CsCoF3 (C2/m, No. 12) by r²SCAN+U -> elastic constant C46 0.6 GPa